Computed values

When ScPd3Sn (Cmcm) is calculated with Meep, on r2SCAN, the extinction ratio of the wire grid at 365 nm is 31.1 dB and the WGP transmission T (λ = 365 nm) is 65 %.

We ran Meep, on r2SCAN on La3Cu2In3 (Cmcm) and found that its extinction ratio of the wire grid at 365 nm is 22.5 dB and its WGP transmission T (λ = 365 nm) is 65 %.